formula, symmetry, theory, remark, total spin moment per formula unit [μB]
Cs2LaO6Re, "Fm-3m, #225", r²SCAN+rVV10, -, 0.00
ThP, Fm-3m, r²SCAN, -, 0.00
MgMnSn, "P4/nmm, #129", LDA, other calculations of this phase find no net moment, 3.05
TlNdS2, R-3m, r²SCAN, 4f moments left out, 0.00
CrHf2N4Nb, "C2/m, #12", r²SCAN, another spin order may be lower, 2.64
Au2O6Sr3, "P1, #1", r²SCAN, -, 0.00
GeHgS4Tl2, "I-42m, #121", HSE06+D3, -, 0.00
AgCuGa2O4, "R-3m, #166", r²SCAN, -, 0.00
Re3S6Te2Ti, "P3m1, #156", GGA-PBEsol, -, 0.00
CuRbSe, "P63/mmc, #194", optB86b-vdW, -, 0.00
Br2I4PaTl2, "C2/m, #12", r²SCAN+rVV10, -, 1.00
Ni15PdSb4, P4/mmm, r²SCAN, -, 1.82
Na4O(O2), P2/m, r²SCAN, -, 0.00
Cs2Ge4O9, P63/m, r²SCAN, -, 0.00
Ba8CrZn7As8F8, I-4m2, r²SCANh, -, 4.00
Co2GdIrPt2, "Imma, #74", HSE06, doubtful: the cell isn't fully relaxed; another spin order may be lower, 12.29
CN2Ti2V, "I4/mmm, #139", r²SCAN, -, 0.00
CsCl-type CuPd, -, r²SCAN, -, 0.00
O19P8, "Pm, #6", r²SCAN+rVV10, -, 0.00
L12 GeNi3, "Pm-3m, #221", GGA-PBEsol, -, 0.00
CdFe2O6Sr3, "C2/m, #12", SCAN, another spin order may be lower, 7.55
AlCo2Y6, "Immm, #71", r²SCAN, -, 0.33
Cu2O5Y2, "C2/c, #15", r²SCAN, the magnetic order is undecided, 2.00
EuIrRhSi2, "I-4m2, #119", r²SCAN, -, 0.00
LiLuSi2N4, I-4, r²SCAN, -, 0.00
Fe2O8RuSr3, "P4/mmm, #123", r²SCAN, -, 0.00
B2 PdMn, Pm-3m, GGA-PBEsol, not the ground state, 4.37
Br5CaClRe, "P1, #1", LDA, not the ground state, 3.00
C4RhSc3, "C2/m, #12", r²SCAN, -, 0.00
NaLaP2S6, P-31c, r²SCAN, -, 0.00
1T-niobium disulfide, "P-3m1, #164", r²SCAN+D4, -, 0.00
TlInS2 (thallium indium disulfide), "R-3m, #166", r²SCAN, -, 0.00